With PBEsol, we obtain for tetragonal O5TaV [I4mm] a conventional cell volume (Z = 2) of 238.4 Å³.

With LDA, we obtain for cubic aluminium nitride [Fm-3m] a conventional cell volume of 64.91 Å³, a number of formula units Z of 4 and a volume per atom of 8.114 Å³.

With PBEsol, we obtain for layered LiO2Rh [R-3m] a conventional cell volume (hexagonal axes, Z = 3) of 111.7 Å³ and a volume per atom of 9.308 Å³.

Calculations on Er11In6Si4 [I4/mmm] with r²SCAN yield a conventional cell volume (84 atoms) of 2054 Å³.

Calculations on AgAuSn8 [P2/c] with PET-OMAD-S (machine-learned potential) yield a conventional cell volume of 496.3 Å³ and a number of atoms in the cell of 20.

Calculations on 2H-germanium carbide with r2SCAN+rVV10 yield a conventional cell volume of 47.36 Å³ and a number of formula units Z of 2.

Calculations on Hg2STe [Fdd2] with r²SCAN yield a conventional cell volume of 977.8 Å³, a number of formula units Z of 8 and a volume per atom of 30.56 Å³.

With r²SCAN, we obtain for tetragonal HfMg4Pb2Zr [P4/mmm] a conventional cell volume of 174.9 Å³ and a number of formula units Z of 1.

Calculations on hexagonal I2NbP2Sb [P-6m2] with PBE+D3(BJ) yield a conventional cell volume (6 atoms) of 140.4 Å³.

With MACE-MPA-0 (machine-learned potential), we obtain for orthorhombic Li2NbO7SrTa [Cmmm] a conventional cell volume of 595.5 Å³, a number of atoms in the cell of 48 and a volume per atom of 12.41 Å³.

With r2SCAN+D4, we obtain for tetragonal potassium azide a conventional cell volume (Z = 4) of 256.8 Å³.

Calculations on tetragonal Cu4MoTi5 [P4/mmm] with r²SCAN yield a conventional cell volume (Z = 1) of 146.9 Å³.